1. cubic Cd2Zn [Fm-3m, #225]: r2SCAN total spin moment 0.00 μB/formula unit
2. Ga19Sb15P4 [R3]: r2SCAN total spin moment 0.00 μB/formula unit
3. trigonal FePtF6 [P-31c, #163]: r2SCAN (remark: another spin order may be lower) total spin moment 4.0 μB/formula unit
4. monoclinic Eu4B4O11F2 [C2/c, #15]: r2SCAN total spin moment 24.00 μB/formula unit
5. Mg2Co3O5 [Imm2]: PBEsol (remark: another spin order may be lower) total spin moment 8.94 μB/formula unit
6. Pr2Pa2O7 [Fd-3m]: r2SCAN (remark: 4f moments left out) total spin moment 0.00 μB/formula unit
7. Bi2Se [P-3m1]: r2SCAN+rVV10 total spin moment 0.00 μB/formula unit
8. monoclinic Li4SbFe3O8 [C2/m, #12]: PBE+U (remark: another spin order may be lower) total spin moment 3.01 μB/formula unit
9. CoB [Pnma]: r2SCAN total spin moment 0.00 μB/formula unit
10. monoclinic Li2Ba2CeO5 [C2/m, #12]: HSE06 total spin moment 0.00 μB/formula unit
11. monoclinic molybdenum(IV) chloride [P2/c, #13]: r2SCAN+U+rVV10 (remark: the magnetic order is undecided) total spin moment 2.0 μB/formula unit
12. cubic MnPo [F-43m, #216]: r2SCAN+rVV10 total spin moment 0.00 μB/formula unit